Calculated properties

Compound & Space group & Functional & Highest Γ-point phonon frequency of the simulation cell [cm⁻¹] \\
\hline
CoTeO & P4/nmm, #129 & MACE-MPA-0 (machine-learned potential) & 289.7 \\
WPtAl & P4/nmm, #129 & MACE-MPA-0 (machine-learned potential) & 238.5 \\